Formula, Theory, Remark, Result
cubic PbS(100) with a cubic CaSe(100) overlayer, r2SCAN+rVV10, -, ideal work of separation 0.950 J/m^2; shortest interfacial contact distance 2.85 angstrom; interfacial dipole energy -0.343 eV
GaSe(0001) (P63/mmc) with a fcc Ag(111) overlayer, r2SCAN+rVV10, this method failed a lab check: work of separation, ideal work of separation 0.512 J/m^2
tetragonal ZnGa2S4(100) with a hexagonal TaSi2(10-11) overlayer, r2SCAN+rVV10, this method failed a lab check: work of separation, ideal work of separation 1.00 J/m^2
D0a TaNi3(010) with a cubic HfN(100) overlayer, r2SCAN+rVV10, -, ideal work of separation 3.49 J/m^2; shortest interfacial contact distance 1.94 angstrom; Φ(HfN) − Φ(TaNi3) -2.54 eV
fluorite-type RaF2(111) with a cubic AlP(111)A overlayer, r2SCAN+rVV10, -, ideal work of separation 0.91 J/m^2; shortest interfacial contact distance 1.79 angstrom; interfacial dipole energy 1.10 eV
cubic InP(110) with a cubic SrF2(110) overlayer, r2SCAN+rVV10, -, ideal work of separation 0.76 J/m^2; shortest interfacial contact distance 2.24 angstrom; interfacial dipole energy -2.03 eV
orthorhombic GeSe(100) with an orthorhombic Ag2BaSnSe4(001) overlayer, r2SCAN+rVV10, -, ideal work of separation 0.30 J/m^2; shortest interfacial contact distance 2.91 angstrom; interfacial dipole energy 0.17 eV
tetragonal TeO2(100) with a cubic BaO(100) overlayer, r2SCAN+rVV10, -, ideal work of separation 0.909 J/m^2; shortest interfacial contact distance 1.90 angstrom; interfacial dipole energy -1.47 eV